Within r²SCAN+rVV10, RbCaLaCl6 (space group P-31c) is found to have a Bader partial charge averaged over Rb sites of 0.89 e, a Bader partial charge averaged over Ca sites of 1.60 e, a Bader partial charge averaged over La sites of 2.13 e and a Bader partial charge averaged over Cl sites of -0.77 e.